{"compound": "CsPt2Se3", "space_group": "R-3m", "method": "DFT-HSE06", "calculated band gap [eV]": 1.8}